Calculated properties

Calculations on β-MnO₂ with r2SCAN yield a valence-band-edge weight projected onto oxygen p orbitals of 73 %.